Calculated properties

r²SCAN+rVV10 gives Tl2Cd3PoTe3 (P21/m) a unit cell volume (Z = 2) of 616.9 Å³. r²SCAN+rVV10 predicts that LiUI4 (C2/m) has a unit cell volume of 466.9 Å³ and a number of atoms in the cell of 12. r2SCAN gives Rb$_3$LaF$_6$ (R3) a unit cell volume (hexagonal axes, 30 atoms) of 690.9 Å³ and a volume per atom of 23.03 Å³. PBEsol predicts that BaHfIrAl (F$\bar{4}$3m) has a unit cell volume (16 atoms) of 316.8 Å³. PBEsol gives Ni$_7$CuAs (P4$_2$/mnm) a unit cell volume of 387.4 Å³ and a number of formula units Z of 4. SevenNet-0 (machine-learned potential) gives SnPb$_3$S$_4$ (Cmmm) a unit cell volume of 425.5 Å³ and a number of atoms in the cell of 16. r2SCAN predicts that InGaP2 (R3m) has a unit cell volume (hexagonal axes) of 551.5 Å³ and a number of formula units Z of 6. HSE06 gives Li$_3$AlF$_6$ (R3) a unit cell volume (hexagonal axes) of 281.1 Å³ and a number of formula units Z of 3.